First-principles data

Q: What does r2SCAN with spin–orbit coupling give for NaPb2NpO6 (P21/c)?
A: The energy separation of the spin-split valence bands is 0.00 meV, the VB spin-splitting coefficient α is 0.00 eV Å, the magnitude of the conduction-band spin splitting is 0.00 meV and the linear spin-splitting coefficient of the conduction band is 0.00 eV Å.

Q: What does r2SCAN with spin–orbit coupling give for NiLi2O3 (C2/m, No. 12)?
A: The energy separation of the spin-split valence bands is 0.00 meV, the VB spin-splitting coefficient α is 0.00 eV Å, the magnitude of the conduction-band spin splitting is 0.00 meV and the linear spin-splitting coefficient of the conduction band is 0.00 eV Å.

Q: What does r2SCAN with spin–orbit coupling give for potassium tetrachromate (K2Cr4O13) (Pc, No. 7)?
A: The energy separation of the spin-split valence bands is 2 meV and the magnitude of the conduction-band spin splitting is 0.00 meV.

Task: estimate the r2SCAN with spin–orbit coupling result for Sr2Mg(BO3)2 (C2/m).
Answer: energy separation of the spin-split valence bands 0.00 meV, VB spin-splitting coefficient α 0.00 eV Å, magnitude of the conduction-band spin splitting 0.00 meV and linear spin-splitting coefficient of the conduction band 0.00 eV Å

Task: estimate the r2SCAN with spin–orbit coupling result for SnInYBr6 (P312, No. 149).
Answer: energy separation of the spin-split valence bands 44 meV, VB spin-splitting coefficient α 0.29 eV Å and magnitude of the conduction-band spin splitting 170 meV

Q: What does r2SCAN with spin–orbit coupling give for ZnLa2S4 (P2_1/m, No. 11)?
A: The energy separation of the spin-split valence bands is 0.00 meV, the VB spin-splitting coefficient α is 0.00 eV Å, the magnitude of the conduction-band spin splitting is 0.00 meV and the linear spin-splitting coefficient of the conduction band is 0.00 eV Å.

Q: What does r2SCAN with spin–orbit coupling give for PtCr2O8 (C2/m)?
A: The energy separation of the spin-split valence bands is 0.00 meV, the VB spin-splitting coefficient α is 0.00 eV Å, the magnitude of the conduction-band spin splitting is 0.00 meV and the linear spin-splitting coefficient of the conduction band is 0.00 eV Å.

Q: What does r2SCAN with spin–orbit coupling give for GaICl (C2/m, No. 12)?
A: The energy separation of the spin-split valence bands is 0.00 meV, the VB spin-splitting coefficient α is 0.00 eV Å, the magnitude of the conduction-band spin splitting is 0.00 meV and the linear spin-splitting coefficient of the conduction band is 0.00 eV Å.

Task: estimate the r2SCAN with spin–orbit coupling result for C16H16O14U (P-1, No. 2).
Answer: energy separation of the spin-split valence bands 0.00 meV, VB spin-splitting coefficient α 0.00 eV Å, magnitude of the conduction-band spin splitting 0.00 meV and linear spin-splitting coefficient of the conduction band 0.00 eV Å

Task: estimate the r2SCAN with spin–orbit coupling result for copper(I) iodide (CuI) (P3m1, No. 156).
Answer: energy separation of the spin-split valence bands 0.00 meV and magnitude of the conduction-band spin splitting 0.00 meV

Task: estimate the r2SCAN with spin–orbit coupling result for VBaCsSe4 (P2_1/m, No. 11).
Answer: energy separation of the spin-split valence bands 0.00 meV, VB spin-splitting coefficient α 0.00 eV Å, magnitude of the conduction-band spin splitting 0.00 meV and linear spin-splitting coefficient of the conduction band 0.00 eV Å

Q: What does r2SCAN with spin–orbit coupling give for TlNa2RbBr6 (R3, No. 146)?
A: The energy separation of the spin-split valence bands is 33 meV, the VB spin-splitting coefficient α is 0.13 eV Å, the magnitude of the conduction-band spin splitting is 0.00 meV and the linear spin-splitting coefficient of the conduction band is 0.06 eV Å.